Calculated properties

| Crystal | Space group | Theory | Remark | Result |
|---|---|---|---|---|
| BeCd2S2Se | P3m1 | RPBE | - | cell volume (6 atoms) 143.6 Å³ |
| monoclinic LiZn8GaSe2S8 | P21 | r²SCAN | - | cell volume 808.8 Å³; number of formula units Z 2 |
| orthorhombic MnFePtNi | Pmmm | PBE | not the ground state; doubtful: it relaxed to a cell whose proportions differ from the given one's by over 8% | cell volume (4 atoms) 52.99 Å³; volume per atom 13.25 Å³ |
| tetragonal AgAuZnSiTe4 | I-4 | SCAN+rVV10 | - | cell volume (16 atoms) 457.4 Å³; volume per atom 28.59 Å³ |
| orthorhombic TaReB4 | Pmma | r²SCAN | - | cell volume (12 atoms) 115.9 Å³ |
| InGa2AlP4 | Amm2 | GFN1-xTB (tight binding) | - | cell volume 731.6 Å³; number of formula units Z 4; volume per atom 22.86 Å³ |
| orthorhombic Na2PtS2 | Immm | r2SCAN+D3(BJ)-ATM | - | cell volume 194.5 Å³; number of formula units Z 2 |
| monoclinic TiGe23N32 | C2/m | r2SCANh | - | cell volume 1101 Å³; number of atoms in the cell 112 |